Within r²SCAN, La8Se3S9 (space group Pm) is found to have a unit cell volume of 520.6 Å³ and a number of formula units Z of 1.

Within r²SCAN+U, Ti3FeKO8 (space group Cm, monoclinic) is found to have a unit cell volume (26 atoms) of 306.0 Å³.

Within PET-OMat (a learned potential that was trained on PBE), at its own relaxed structure and not DFT's, tetragonal Nb5Ge3 is found to have a volume of the unit cell of 544.3 Å³ and a number of atoms in the cell of 32.

Y2O3 (space group R3m) was studied in GGA-PBEsol, where its unit cell volume (hexagonal axes) equals 223.3 Å³ and its number of atoms in the cell equals 15.

InS (space group C2/m) was studied in rVV10, where its volume of the unit cell (8 atoms) equals 219.6 Å³.

InPd5Ge (space group P4/mmm, tetragonal) was studied in r²SCAN, where its unit cell volume equals 112.8 Å³ and its number of atoms in the cell equals 7.

SiGe (space group Amm2, orthorhombic) was studied in HSE, where its volume of the conventional unit cell equals 342.6 Å³, its number of atoms in the cell equals 16 and its volume per atom equals 21.41 Å³.

Within PET-MAD-S 1.6+D3(BJ) (machine-learned potential), Zn2STe (space group R3m, rhombohedral) is found to have a volume of the unit cell (hexagonal axes) of 282.1 Å³ and a number of atoms in the cell of 12.

Within GGA-PBE, Al2B2N3P (space group Cm) is found to have a unit cell volume of 159.0 Å³ and a number of atoms in the cell of 16.

K2Ge2Br3I3 (space group Cm, monoclinic) was studied in GGA-PBEsol, where its unit-cell volume (20 atoms) equals 749.8 Å³.

TiZrSr2O6 (space group P4/mmm, tetragonal) was studied in LDA, where its conventional cell volume equals 126.1 Å³, its number of formula units Z equals 1 and its volume per atom equals 12.61 Å³.

Within PET-OMAD-S+D3(BJ) (machine-learned potential), Hf2SiN4 (space group I-42d, tetragonal) is found to have a unit cell volume of 333.2 Å³, a number of formula units Z of 4 and a volume per atom of 11.90 Å³.